tetragonal Au4Ca2Ge3Sn (No. 115) by r2SCAN meta-GGA → reflectance at 450 nm 48 %, reflectance at 550 nm 42 %, reflectance at 633 nm 47 %, reflectance at 650 nm 49 %
Sr2Pd5P2 (P4/mmm) by r2SCAN meta-GGA → reflectance at 450 nm 51 %, reflectance at 550 nm 53 %, reflectance at 633 nm 56 %, reflectance at 650 nm 56 %
orthorhombic Mg2RhZn (No. 63) by r2SCAN meta-GGA → reflectance at 450 nm 48 %, reflectance at 550 nm 54 %, reflectance at 633 nm 53 %, reflectance at 650 nm 53 %
Ba3Au2Sb2 (C2/m) by r²SCAN+rVV10 → reflectance at 450 nm 37 %, reflectance at 550 nm 34 %, reflectance at 633 nm 31 %, reflectance at 650 nm 31 %
monoclinic Ga3NiSc2 (No. 8) by r2SCAN meta-GGA → reflectance at 450 nm 49 %, reflectance at 550 nm 46 %, reflectance at 633 nm 49 %, reflectance at 650 nm 50 %
tetragonal B2GeIr5Y2 (No. 127) by r2SCAN meta-GGA → reflectance at 450 nm 48 %, reflectance at 550 nm 49 %, reflectance at 633 nm 47 %, reflectance at 650 nm 47 %
hexagonal Co3Ge2Sr (No. 194) by r2SCAN meta-GGA → reflectance at 450 nm 43 %, reflectance at 550 nm 45 %, reflectance at 633 nm 55 %, reflectance at 650 nm 55 %
rhombohedral Al7Au3Nd (No. 167) by r2SCAN meta-GGA → reflectance at 450 nm 56 %, reflectance at 550 nm 59 %, reflectance at 633 nm 59 %, reflectance at 650 nm 59 %
orthorhombic Al9Ca3Pd2 (No. 71) by r2SCAN meta-GGA → reflectance at 450 nm 57 %, reflectance at 550 nm 57 %, reflectance at 633 nm 60 %, reflectance at 650 nm 60 %
hexagonal B2Nd3Ni13 (No. 191) by r2SCAN meta-GGA → reflectance at 450 nm 56 %, reflectance at 550 nm 61 %, reflectance at 633 nm 63 %, reflectance at 650 nm 63 %
orthorhombic CaRhSi2 (No. 62) by r2SCAN meta-GGA → reflectance at 450 nm 41 %, reflectance at 550 nm 55 %, reflectance at 633 nm 58 %, reflectance at 650 nm 58 %
InGa5 (Immm) by r2SCAN meta-GGA → reflectance at 450 nm 85 %, reflectance at 550 nm 84 %, reflectance at 633 nm 83 %, reflectance at 650 nm 83 %
tetragonal MgRuZn2 (No. 123) by r2SCAN meta-GGA → reflectance at 450 nm 41 %, reflectance at 550 nm 39 %, reflectance at 633 nm 41 %, reflectance at 650 nm 43 %
cubic GaPd12Y4 (No. 229) by r2SCAN meta-GGA → reflectance at 450 nm 54 %, reflectance at 550 nm 56 %, reflectance at 633 nm 55 %, reflectance at 650 nm 54 %
monoclinic Au2Ge4Sr3 (No. 12) by r2SCAN meta-GGA → reflectance at 450 nm 42 %, reflectance at 550 nm 44 %, reflectance at 633 nm 42 %, reflectance at 650 nm 42 %
tetragonal Ag2CuSe4Te (No. 82) by r²SCAN+rVV10 → reflectance at 450 nm 35 %, reflectance at 550 nm 38 %, reflectance at 633 nm 43 %, reflectance at 650 nm 44 %
tetragonal Al3La2Pt4Si (No. 115) by r2SCAN meta-GGA → reflectance at 450 nm 49 %, reflectance at 550 nm 47 %, reflectance at 633 nm 54 %, reflectance at 650 nm 56 %
cubic Nb2TaW (No. 225) by r2SCAN meta-GGA → reflectance at 450 nm 52 %, reflectance at 550 nm 54 %, reflectance at 633 nm 54 %, reflectance at 650 nm 54 %
orthorhombic AlGa6Mg2 (No. 38) by r2SCAN meta-GGA → reflectance at 450 nm 89 %, reflectance at 550 nm 89 %, reflectance at 633 nm 88 %, reflectance at 650 nm 88 %
trigonal Ag7AlAu3 (No. 156) by r2SCAN meta-GGA → reflectance at 450 nm 65 %, reflectance at 550 nm 80 %, reflectance at 633 nm 84 %, reflectance at 650 nm 85 %
monoclinic Ir2Ti4Zn3 (No. 12) by r2SCAN meta-GGA → reflectance at 450 nm 45 %, reflectance at 550 nm 48 %, reflectance at 633 nm 52 %, reflectance at 650 nm 54 %
tetragonal Ge2IrMgSr (No. 119) by r2SCAN meta-GGA → reflectance at 450 nm 45 %, reflectance at 550 nm 43 %, reflectance at 633 nm 39 %, reflectance at 650 nm 37 %
tetragonal Mn3RhV4 (No. 123) by r2SCAN meta-GGA → reflectance at 450 nm 51 %, reflectance at 550 nm 52 %, reflectance at 633 nm 56 %, reflectance at 650 nm 57 %
tetragonal HfPtZr (No. 123) by r2SCAN meta-GGA → reflectance at 450 nm 56 %, reflectance at 550 nm 61 %, reflectance at 633 nm 61 %, reflectance at 650 nm 60 %
Sc4GeSiC2 (P-6m2) by r2SCAN meta-GGA → reflectance at 450 nm 47 %, reflectance at 550 nm 52 %, reflectance at 633 nm 56 %, reflectance at 650 nm 56 %
monoclinic Pd7Pt5 (No. 12) by r2SCAN meta-GGA → reflectance at 450 nm 70 %, reflectance at 550 nm 77 %, reflectance at 633 nm 79 %, reflectance at 650 nm 80 %
monoclinic LaPt2Zn3 (No. 12) by r2SCAN meta-GGA → reflectance at 450 nm 49 %, reflectance at 550 nm 58 %, reflectance at 633 nm 65 %, reflectance at 650 nm 66 %
orthorhombic Ba3GaGe3 (No. 44) by r2SCAN meta-GGA → reflectance at 450 nm 44 %, reflectance at 550 nm 41 %, reflectance at 633 nm 37 %, reflectance at 650 nm 37 %
orthorhombic Ag5LaMg7 (No. 44) by r2SCAN meta-GGA → reflectance at 450 nm 59 %, reflectance at 550 nm 71 %, reflectance at 633 nm 74 %, reflectance at 650 nm 75 %
tetragonal NiPdZn2 (No. 123) by r2SCAN meta-GGA → reflectance at 450 nm 53 %, reflectance at 550 nm 58 %, reflectance at 633 nm 61 %, reflectance at 650 nm 61 %
cubic AlHfPdZn (No. 216) by r2SCAN meta-GGA → reflectance at 450 nm 39 %, reflectance at 550 nm 45 %, reflectance at 633 nm 54 %, reflectance at 650 nm 56 %
orthorhombic Hf2N4YZr (No. 74) by r2SCAN meta-GGA → reflectance at 450 nm 53 %, reflectance at 550 nm 87 %, reflectance at 633 nm 91 %, reflectance at 650 nm 91 %